formula	symmetry	functional	result	observed
C₉H₃N₃	C2/c, No. 15	r2SCAN+rVV10	valence-band hole effective mass at an angle of 2° to the reciprocal axis a* 2.3 m0; valence-band hole effective mass at an angle of 2° to c 12 m0; hole effective mass along the b axis 14 m0	-
Mg2TcO4	Imm2	DFT-r2SCAN	m*_h,∥c 2.4 m0; hole effective mass along the b axis 6.7 m0; m_h* along a 7.2 m0	-
Cs₂LaPrS₄	P2/m, No. 10	r2SCAN+rVV10	effective mass of holes at 3° to the a-axis 1.1 m0; hole effective mass along the b axis 1.1 m0; effective hole mass along a direction tilted 3° from the normal to the a–b plane 2.7 m0	-
GdOBr (gadolinium oxybromide)	P4/nmm, No. 129	r2SCAN+rVV10	effective hole mass parallel to the ab plane 2.2 m0; m*_h,∥c 1.4 m0	-
C₇H₄N₃OTl	P2₁/c, No. 14	r2SCAN+rVV10	valence-band hole effective mass at an angle of 28° to the reciprocal axis a* 3.2 m0; m_h* at 17° from [101̄] 5.4 m0; hole effective mass along the b axis 7.8 m0	-
C2H6KN4O4P	Fdd2	r2SCAN+rVV10	m*_h,∥c 17 m0; m_h* along a 18 m0; hole effective mass along the b axis 21 m0	-
NaSm₃Ti₂Sb₂O₁₄	C2/m, No. 12	DFT-r2SCAN	hole effective mass along the b axis 1.1 m0; effective hole mass along a direction tilted 20° from the normal to the a–b plane 1.1 m0; m*_h (∥ [101̄]) 44 m0	-
Hg₂SiF₈	C2/m, No. 12	DFT-r2SCAN	m*_h,∥c 0.89 m0; m_h* (⊥ bc plane) 42 m0	-
FrNbF₆	P4₂/mcm, No. 132	DFT-r2SCAN	effective hole mass parallel to the ab plane 16 m0; m*_h,∥c 5.7 m0	-
C₁₄H₁₇N₃O₃	P1̄, No. 2	r2SCAN+rVV10	m_h* at 8° from [011̄] 1.7 m0; m_h* at 13° from [011] 8.6 m0	-
NiSiF₆ (nickel hexafluorosilicate)	P3̄1c, No. 163	r2SCAN+U	effective hole mass parallel to the ab plane 25 m0	-
CsKNi2Cl8	R-3	r2SCAN+U+rVV10	effective hole mass parallel to the ab plane 4.8 m0; m*_h,∥c 17 m0	-
Ag₂BeSiSe₄	I4̄, No. 82	DFT-r2SCAN	effective hole mass parallel to the ab plane 0.96 m0; m*_h,∥c 1.4 m0	-
C7H6Cl4N2O2	Cc	r2SCAN+rVV10	effective mass of holes at 27° to the a-axis 5.3 m0; m_h* at 3° from [101] 14 m0; hole effective mass along the b axis 32 m0	-
BaMn₂Se₃	Cmcm, No. 63	r2SCAN+rVV10	m*_h,∥c 0.32 m0; m_h* along a 9.1 m0	-
PbBi₂Fe₂TiO₉	Cmm2, No. 35	r2SCAN+U	m_h* along a 0.59 m0; hole effective mass along the b axis 0.68 m0; m*_h,∥c 2.5 m0	-
YAgF₄	Pnma, No. 62	DFT-r2SCAN	m_h* along a 3.5 m0; hole effective mass along the b axis 4.0 m0	-
NaCu₂H₃S₂O₁₀	C2/m, No. 12	DFT-r2SCAN	hole effective mass along the b axis 6.0 m0; effective mass of holes at 6° to the a-axis 7.9 m0	-
TbWB₄	Pbam, No. 55	DFT-r2SCAN	m*_h,∥c 0.15 m0; m_h* along a 0.85 m0; hole effective mass along the b axis 2.5 m0	-
SiO2	C2/c	DFT-r2SCAN	valence-band hole effective mass at an angle of 14° to the reciprocal axis a* 3.6 m0; hole effective mass along the b axis 9.3 m0; valence-band hole effective mass at an angle of 14° to c 13 m0	-
Tl₂PtS₂	Pbam, No. 55	DFT-r2SCAN	hole effective mass along the b axis 0.28 m0; m*_h,∥c 0.76 m0; m_h* along a 1.3 m0	-
NaAlF₄ (sodium tetrafluoroaluminate)	P2₁/c, No. 14	DFT-r2SCAN	valence-band hole effective mass at an angle of 12° to c 2.0 m0; hole effective mass along the b axis 8.2 m0; valence-band hole effective mass at an angle of 12° to the reciprocal axis a* 22 m0	-
Sr₂Sb₂O₅	Pnma, No. 62	DFT-r2SCAN	m*_h,∥c 0.36 m0; hole effective mass along the b axis 2.2 m0; m_h* along a 24 m0	-
CsAsS	C2/m	r2SCAN+rVV10	hole effective mass along the b axis 0.29 m0; effective hole mass along a direction tilted 7° from the normal to the a–b plane 5.7 m0; effective mass of holes at 7° to the a-axis 20 m0	-
Rb₃CoF₆ (rubidium hexafluorocobaltate(III))	P1̄, No. 2	r2SCAN+U	m*_h,∥c 32 m0	-
C₁₈H₁₂F₄MnN₂O₆	P1̄, No. 2	r2SCAN+rVV10	m_h* at 6° from [011̄] 14 m0; m_h* at 14° from [111] 34 m0	-
CsBa₂YBr₈	P2/m, No. 10	r2SCAN+rVV10	effective mass of holes at 7° to the a-axis 0.72 m0; effective hole mass along a direction tilted 7° from the normal to the a–b plane 9.2 m0	-
RaTe₂	C2/c, No. 15	r2SCAN+rVV10	m_h* along a 0.65 m0; hole effective mass along the b axis 1.8 m0; hole effective mass m_h* normal to the (001) plane 8.2 m0	-
TcAlGe	I4mm	DFT-r2SCAN	effective hole mass parallel to the ab plane 0.37 m0	-
CsRbSn₂As₂	P3m1, No. 156	r2SCAN+rVV10	effective hole mass parallel to the ab plane 1.0 m0; m*_h,∥c 0.16 m0	-
RbNdTe2	R-3m	r2SCAN+rVV10	effective hole mass parallel to the ab plane 0.40 m0; m*_h,∥c 2.3 m0	-
alpha-B	R-3m	DFT-r2SCAN	effective hole mass parallel to the ab plane 0.20 m0; m*_h,∥c 2.2 m0	B (β-rhombohedral, R-3m): hole mass 1.8 m_e